Computed values

We ran r2SCAN on ZrIr7N16 (P1) and found that its net magnetic moment is 0.00 μB/formula unit.